First-principles data

TcBe22 in Fd-3m by r2SCAN meta-GGA => C_V,m at 50 K 7 J/(mol K), C_V,m at 100 K 60 J/(mol K), C_V,m at 200 K 239 J/(mol K), C_V,m at 298 K 363 J/(mol K), C_V,m at 600 K 506 J/(mol K), C_V,m at 1000 K 547 J/(mol K)
Cu4Al in No. 198 by r2SCAN meta-GGA => C_V,m at 50 K 31.0 J/(mol K), C_V,m at 100 K 73.5 J/(mol K), C_V,m at 200 K 105.5 J/(mol K), C_V,m at 298 K 115.5 J/(mol K), C_V,m at 600 K 122.0 J/(mol K), C_V,m at 1000 K 124.0 J/(mol K)
InAlCr2O6 in R3 by r2SCAN+U => C_V,m at 50 K 12 J/(mol K), C_V,m at 100 K 49 J/(mol K), C_V,m at 200 K 129 J/(mol K), C_V,m at 298 K 178 J/(mol K), C_V,m at 600 K 227 J/(mol K), C_V,m at 1000 K 241 J/(mol K)
Ca5Ga3 in No. 140 by r2SCAN meta-GGA => C_V,m at 50 K 80.8 J/(mol K), C_V,m at 100 K 151.2 J/(mol K), C_V,m at 200 K 184.8 J/(mol K), C_V,m at 298 K 192.8 J/(mol K), C_V,m at 600 K 197.6 J/(mol K), C_V,m at 1000 K 199.2 J/(mol K)
NiCoRhO4 in No. 91 by r2SCAN+U => C_V,m at 50 K 13.3 J/(mol K), C_V,m at 100 K 47.6 J/(mol K), C_V,m at 200 K 105.0 J/(mol K), C_V,m at 298 K 135.1 J/(mol K), C_V,m at 600 K 163.1 J/(mol K), C_V,m at 1000 K 170.1 J/(mol K)
hexagonal CdTe by r2SCAN+rVV10 => C_V,m at 50 K 26.6 J/(mol K), C_V,m at 100 K 40.8 J/(mol K), C_V,m at 200 K 47.2 J/(mol K), C_V,m at 298 K 48.6 J/(mol K), C_V,m at 600 K 49.6 J/(mol K), C_V,m at 1000 K 49.8 J/(mol K) [expt.: CdTe (cubic, F-43m): heat capacity 50.4 J/(mol K)]
Cu2(PO4)F in C2/c by r2SCAN meta-GGA => C_V,m at 50 K 24.8 J/(mol K), C_V,m at 100 K 64.8 J/(mol K), C_V,m at 200 K 115.2 J/(mol K), C_V,m at 298 K 142.4 J/(mol K), C_V,m at 600 K 178.4 J/(mol K), C_V,m at 1000 K 191.2 J/(mol K)
kesterite Cu2ZnSnSe4 in No. 82 by r2SCAN meta-GGA => C_V,m at 50 K 74.4 J/(mol K), C_V,m at 100 K 140.0 J/(mol K), C_V,m at 200 K 180.8 J/(mol K), C_V,m at 298 K 190.4 J/(mol K), C_V,m at 600 K 197.6 J/(mol K), C_V,m at 1000 K 198.4 J/(mol K)